Calculated properties

C7H3ClN2O2 (P-1, #2), at p = 4.5 GPa by r²SCAN+D3(BJ) => distance from hydrogen to the furthest atom in its first coordination sphere 1.080 Å, dilatation ΔV/V -17.70 %